tetragonal Ti$_4$WZn$_3$ [P4/mmm, tetragonal] was studied in r2SCAN meta-GGA, where its 3d-projected electron count per Ti site in the occupied bands equals 3.1, its occupied Ti 3d band centre relative to E$_F$ equals -1.48 eV, its 5d-projected electron count per W site in the occupied bands equals 5.2, its occupied W 5d band centre relative to E$_F$ equals -1.81 eV, its 3d-projected electron count per Zn site in the occupied bands equals 9.9 and its occupied Zn 3d band centre relative to E$_F$ equals -7.23 eV. tetragonal AgBiCr$_4$O$_{14}$ [I4, tetragonal] was studied in r2SCAN meta-GGA, where its electric field gradient V$_{zz}$ at Ag equals 5.60 ×10²¹ V/m², its Ag quadrupolar asymmetry parameter η$_Q$ equals 0.00, its electric field gradient V$_{zz}$ at Bi equals 6.94 ×10²¹ V/m², its Bi quadrupolar asymmetry parameter η$_Q$ equals 0.00, its unsigned quadrupole coupling constant (QCC) of Bi equals 70.8 MHz and its highest-frequency Bi NQR line equals 11.8 MHz. Within r2SCAN meta-GGA, trigonal CaAlTeO$_6$ [P-31c, trigonal] is found to have a μ_O of 0.15 Bohr magnetons. Within r2SCAN+D3(BJ)-ATM, cubic Ag$_2$LiRhH$_6$ [Fm-3m, cubic] is found to have a static k value of 22.0.